CsRb₂Tl₃Cl₆ in C2/m, monoclinic by r2SCAN+rVV10 -> electron mass (at 15° from [101]) 0.46 m_e, electron mass (along b) 0.47 m_e, electron mass (at 26° from [10−1]) 0.64 m_e
LuRu₃O₉ in P2₁/m, monoclinic by r2SCAN meta-GGA -> electron mass (along b) 1.2 m_e, electron mass (at 2° from a) 1.3 m_e, electron mass (at 2° from the normal to the ab plane) 3.2 m_e
Ba₂Mg₂Sb₃ in C2/m, monoclinic by r2SCAN+rVV10 -> electron mass (along b) 0.31 m_e, electron mass (at 17° from the normal to the bc plane) 0.43 m_e, electron mass (at 17° from c) 5.1 m_e
RbNa₂PtF₈ in P2/m, monoclinic by r2SCAN meta-GGA -> electron mass (along [101]) 5.3 m_e
Cs₃Sr₂Br₄Cl₃ in Imm2, orthorhombic by r2SCAN+rVV10 -> electron mass (along c) 0.39 m_e, electron mass (along a) 0.40 m_e, electron mass (along b) 0.45 m_e
CoTa₂F₁₂ in P1̄, triclinic by r2SCAN+U+rVV10 -> electron mass (at 7° from a) 22 m_e, electron mass (at 19° from the normal to the ac plane) 38 m_e
K₄VF₆ in R3̄c, rhombohedral by r2SCAN+U -> electron mass (in the ab plane) 0.59 m_e, electron mass (along c) 0.61 m_e
Sr₂ZnSe₃ in Pnma, orthorhombic by r2SCAN+rVV10 -> electron mass (along b) 0.20 m_e, electron mass (along a) 0.48 m_e, electron mass (along c) 1.4 m_e
MgTi₂(PO₄)₃ in R3̄c, rhombohedral by r2SCAN+U -> electron mass (in the ab plane) 47 m_e, electron mass (along c) 6.5 m_e
K3PbIrO6 in R-3c by r2SCAN meta-GGA -> electron mass (in the ab plane) 21 m_e, electron mass (along c) 5.2 m_e
NbBr₃Cl in C2/m, monoclinic by r2SCAN+rVV10 -> electron mass (at 14° from the normal to the ab plane) 1.7 m_e, electron mass (along b) 1.7 m_e, electron mass (at 14° from a) 6.1 m_e
Sr₃PoSe₂ in P3̄m1, trigonal by r2SCAN+rVV10 -> electron mass (in the ab plane) 0.38 m_e, electron mass (along c) 0.40 m_e